Simulation summary

Formula & Space group & Theory & Result \\
\hline
Al$_6$CuRu$_5$ & Immm & r2SCAN & nearest-neighbour Ru–Al distance 2.52 angstrom; nearest-neighbour Cu–Al distance 2.64 angstrom \\
ferberite (iron tungstate) & - & r2SCAN+U & nearest-neighbour W–O distance 1.79 angstrom; nearest-neighbour Fe–O distance 2.08 angstrom \\
Co$_3$GaMg$_2$ & R$\bar{3}$m & r2SCAN & first-neighbor distance r(Co–Co) 2.45 angstrom; nearest-neighbour Co–Ga distance 2.46 angstrom; nearest-neighbour Mg–Co distance 2.85 angstrom \\
CsRb6Au2O & P1 & r2SCAN & nearest-neighbour Rb–O distance 2.71 angstrom; nearest-neighbour Cs–Au distance 3.50 angstrom; nearest-neighbour Rb–Au distance 3.53 angstrom \\
FeHf$_5$Mn$_4$ & P4/mmm & r2SCAN & nearest-neighbour Hf–Fe distance 2.72 angstrom; nearest-neighbour Hf–Mn distance 2.82 angstrom \\
AgIrMg$_5$ & P4/mmm & r2SCAN & nearest-neighbour Mg–Ir distance 2.69 angstrom; first-neighbor distance r(Mg–Mg) 2.78 angstrom; nearest-neighbour Mg–Ag distance 2.95 angstrom \\
AgPd$_4$Se$_8$ & F$\bar{4}$3m & r2SCAN & nearest-neighbour Pd–Se distance 2.51 angstrom; nearest-neighbour Ag–Se distance 2.56 angstrom \\
Hf$_3$Pt$_4$Sb$_4$ & I$\bar{4}$2m & r2SCAN & nearest-neighbour Hf–Pt distance 2.67 angstrom; nearest-neighbour Pt–Sb distance 2.70 angstrom \\
CrPtRh$_6$ & P4/mmm & r2SCAN & nearest-neighbour Cr–Rh distance 2.66 angstrom; first-neighbor distance r(Rh–Rh) 2.66 angstrom; nearest-neighbour Rh–Pt distance 2.69 angstrom \\
Y5SnS5 & C2/m & r2SCAN+rVV10 & nearest-neighbour Y–S distance 2.73 angstrom; nearest-neighbour Y–Sn distance 2.83 angstrom \\
LaNiRhSb2 & P4/nmm & r2SCAN & nearest-neighbour Ni–Sb distance 2.51 angstrom; nearest-neighbour Rh–Sb distance 2.66 angstrom; nearest-neighbour La–Rh distance 3.38 angstrom \\
AtCd$_2$KO$_6$ & R3 & r2SCAN & nearest-neighbour At–O distance 2.00 angstrom; nearest-neighbour Cd–O distance 2.20 angstrom; nearest-neighbour K–O distance 2.53 angstrom \\
In$_2$MnO$_6$Pa & R3 & r2SCAN+U & nearest-neighbour In–O distance 2.13 angstrom; nearest-neighbour Mn–O distance 2.19 angstrom; nearest-neighbour Pa–O distance 2.23 angstrom \\
BrCl$_7$Ni$_3$ & Cm & r2SCAN+U+rVV10 & nearest-neighbour Ni–Cl distance 2.26 angstrom; nearest-neighbour Ni–Br distance 2.52 angstrom \\
Ca$_2$InO$_6$Ru & P2$_1$/c & r2SCAN & nearest-neighbour Ru–O distance 1.95 angstrom; nearest-neighbour In–O distance 2.15 angstrom; nearest-neighbour Ca–O distance 2.31 angstrom \\
C22H16O2 & Pc & r2SCAN+rVV10 & nearest-neighbour C–H distance 1.08 angstrom; nearest-neighbour C–O distance 1.22 angstrom; first-neighbor distance r(C–C) 1.35 angstrom \\
PSbTi$_2$ & P6$_3$/mmc & r2SCAN & nearest-neighbour Ti–P distance 2.45 angstrom; nearest-neighbour Ti–Sb distance 2.82 angstrom \\
Cu$_5$Pt$_6$ & P$\bar{1}$ & r2SCAN & nearest-neighbour Pt–Cu distance 2.61 angstrom \\
YMg3Ni2 & C2/m & r2SCAN & first-neighbor distance r(Ni–Ni) 2.30 angstrom; nearest-neighbour Mg–Ni distance 2.60 angstrom; nearest-neighbour Y–Ni distance 2.72 angstrom \\
AgSi$_2$Sr$_3$ & Pnma & r2SCAN & nearest-neighbour Ag–Si distance 2.64 angstrom; nearest-neighbour Sr–Ag distance 3.20 angstrom \\
MnScGaS4 & Pnma & r2SCAN & nearest-neighbour Ga–S distance 2.23 angstrom; nearest-neighbour Mn–S distance 2.53 angstrom; nearest-neighbour Sc–S distance 2.55 angstrom \\
LaRh$_2$Zn$_9$ & I4$_1$/amd & r2SCAN & nearest-neighbour Rh–Zn distance 2.57 angstrom; nearest-neighbour La–Zn distance 3.31 angstrom \\
F$_{12}$FeH$_3$K$_4$Na$_2$ & P2 & r2SCAN+U & nearest-neighbour H–F distance 1.12 angstrom; nearest-neighbour Fe–F distance 1.93 angstrom; nearest-neighbour Na–F distance 2.21 angstrom; nearest-neighbour K–F distance 2.74 angstrom \\
Br$_7$K$_3$Sn$_2$ & I4/mmm & r2SCAN+rVV10 & nearest-neighbour Sn–Br distance 2.83 angstrom; nearest-neighbour K–Br distance 3.17 angstrom \\